Computed values

1. Li2HgSnS2Te2 (space group Fmm2): r2SCAN (remark: doubtful: two programs disagree under PBEsol) lattice constant c 11.94 Å